crystal	symmetry	functional	remark	formation energy referenced to the Cmmm phases of Co5Cu7 and Pt5Cu7 [meV atom⁻¹]
CoPt4Cu7	P2/m	r2SCAN+rVV10	doubtful: it includes the strain energy of another functional's geometry	-44.51